Calculated properties

We ran r²SCAN on the 237Np Mössbauer spectrum of RhNpRuO6 in P-31c and found that its Np isomer shift relative to NpAl<sub>2</sub> is -48 mm/s. When the 237Np Mössbauer parameters of Cs<sub>3</sub>Y<sub>2</sub>NpS<sub>6</sub> in C2/m, #12 is calculated with r2SCAN+rVV10, the Np isomer shift relative to NpAl<sub>2</sub> is 23 mm/s. We ran r²SCAN on the 237Np Mössbauer parameters of FrNpF<sub>6</sub> in P-1, #2 and found that its Np isomer shift relative to NpAl<sub>2</sub> is -39 mm/s. When the 237Np Mössbauer parameters of Rb<sub>2</sub>PbNpBr<sub>8</sub> in P2/m, #10 is calculated with r²SCAN, the Np isomer shift relative to NpAl<sub>2</sub> is -1 mm/s.